First-principles data

GaAlSbAs in No. 160, calculated at 300 K by r2SCAN+rVV10 => frequency at 50% cumulative lattice thermal conductivity for 100 nm grains 71 cm⁻¹, frequency at 90% cumulative lattice thermal conductivity for 100 nm grains 124 cm⁻¹
SrGdFe₄C₄ in No. 123 by DFT-r2SCAN => ħω_p 2.54 eV, rms Fermi velocity ⟨v_F²⟩^(1/2) 2.63 ×10⁵ m/s, ρλ 21.6 ×10⁻¹⁶ Ω m², minimum plasma frequency 1.71 eV, largest intraband plasma frequency 2.87 eV, resistivity × MFP along the best axis 17.3 ×10⁻¹⁶ Ω m²
Hf2RhIrAs2 in Pm by DFT-r2SCAN => energy above the convex hull 0.0 meV atom⁻¹, cohesive energy 6.21 eV atom⁻¹, mass per unit volume 11.9 g cm⁻³, ΔHf (incl. SOC) -1.033 eV atom⁻¹
C12H10Cl2N2Zn in P-1 by DFT-HSE06 => calculated E_gap 3.15 eV
NaCdVO₄ in No. 63 by DFT-r2SCAN => mean vibrational wavenumber of the Na sublattice 174 cm⁻¹, mean vibrational wavenumber of the Cd sublattice 124 cm⁻¹, mean vibrational wavenumber of the V sublattice 421 cm⁻¹, mean vibrational wavenumber of the O sublattice 415 cm⁻¹
Ba₂AlAsSe₅ in No. 62 by r2SCAN+rVV10 => EFG tensor eigenvalue Vzz for Ba -1.74 ×10²¹ V/m², Ba-site field-gradient asymmetry parameter 0.90, size of the Ba NMR quadrupolar coupling CQ 9.96 MHz, position of the highest-frequency peak in the barium NQR spectrum 5.61 MHz, EFG tensor eigenvalue Vzz for Al 1.33 ×10²¹ V/m², Al-site field-gradient asymmetry parameter 0.87
Mn₂FeSi in No. 139 by DFT-r2SCAN => imaginary part of the interband dielectric function at 3 eV 17, imaginary part of the interband dielectric function at 5 eV 8.6
RuAgZn in P4/nmm by DFT-r2SCAN (remark: metallic, and in good metals electrons carry most of the heat) => K/G 2.21, longitudinal sound velocity 4.79 km/s, vt 2.55 km/s, average speed of sound 2.85 km/s, characteristic Debye temperature Θ 345 K, theoretical minimum κL 0.91 W m⁻¹ K⁻¹
AlN in No. 225, +1.5% uniaxial deformation along [001], cell otherwise fixed by WC => reciprocal of the direction-averaged inverse hole effective mass 0.627 m0
Zr₂CuAsP in No. 156, at 5 GPa by DFT-r2SCAN => volumetric strain -3.337 %
TaNbMo in No. 42 by DFT-r2SCAN => imaginary part of the interband dielectric function at 0.5 eV 69, imaginary part of the interband dielectric function at 0.75 eV 40, imaginary part of the interband dielectric function at 1 eV 29, imaginary part of the interband dielectric function at 1.25 eV 24, imaginary part of the interband dielectric function at 1.5 eV 22, imaginary part of the interband dielectric function at 2 eV 23
double perovskite Sr₂DyNbO₆ by DFT-r2SCAN => stiffness matrix element C46 6.6 GPa
orthorhombic TiGe₂(111) deposited on hexagonal Tc(0001) by r2SCAN+rVV10 => interface separation energy 3.37 J/m², minimum atom–atom distance between film and substrate 2.40 Å, work function of TiGe₂ minus that of Tc -0.278 eV
SrGeN in P4/nmm by vdW-DF3-opt1 => atomic volume 18.2 Å^3/atom
CoAuAg₂ in No. 160, fixed PtAuAg₂ cell by MACE-MPA-0 (machine-learned potential) => lowest zone-center optical phonon frequency (negative if imaginary) 36.53 cm⁻¹
orthorhombic LaTaO₄, gap: HSE06 by the Bethe-Salpeter equation (on r2SCAN's bands) => S1 exciton binding energy (BSE) 0.543 eV, energy offset ΔE of the lowest optically bright exciton from the lowest singlet state 134 meV, E(first non-dark singlet) − E(S1) 134 meV, first bright exciton's total oscillator strength 0.50 per nm³, lowest bright exciton oscillator strength for optimally polarised light 1.5 per nm³, singlet–triplet energy gap ΔEST 49.7 meV